DFT results

Within Boltzmann equation in the hybrid HSE06, Cs2WO3(TeO3) [P213] (temperature: 300) is found to have a HSE06-BTE average phonon linewidth normalized by frequency at 300 K of 8.01 %.
Within Boltzmann equation in the hybrid HSE06+D3, Ge3Te4 [R-3m] (temperature: 300) is found to have a HSE06-BTE average phonon linewidth normalized by frequency at 300 K of 1.83 % and a wave-like tunneling fraction of κ_L at 300 K from the Boltzmann transport equation with HSE06 of 6.83 %.